Simulation summary

L10 AlTi / r2SCAN+rVV10 / elastic tensor component C33 172 GPa / elastic tensor component C44 126 GPa / elastic tensor component C66 49.4 GPa